We ran r²SCAN on NaW3O8 (Pmma, #51) and found that its width of the transparency window above the lowest plasmon is 1.20 eV, its spectral bandwidth of optical hyperbolicity is 0.00 eV, its C*ab is 36, its L* colour parameter is 80, its colour coordinate a* is -7 and its color coordinate b* is 35.
We ran r²SCAN+rVV10 on PbLuMn2Te8 (Amm2, #38) and found that its width of the transparency window above the lowest plasmon is 0.00 eV, its spectral bandwidth of optical hyperbolicity is 1.47 eV, its C*ab is 12, its L* colour parameter is 63, its colour coordinate a* is -5 and its color coordinate b* is -10.
When Ba3LaZr2Ti2N8 (P4mm, #99) is calculated with r²SCAN+rVV10, the width of the transparency window above the lowest plasmon is 0.05 eV, the spectral bandwidth of optical hyperbolicity is 0.14 eV, the C*ab is 6, the L* colour parameter is 56, the colour coordinate a* is -3 and the color coordinate b* is -5.
When LiMg4Pd4GeSb3 (R3m, #160) is calculated with r²SCAN+rVV10, the width of the transparency window above the lowest plasmon is 0.24 eV, the spectral bandwidth of optical hyperbolicity is 0.00 eV, the C*ab is 56, the L* colour parameter is 51, the colour coordinate a* is 53 and the color coordinate b* is -17.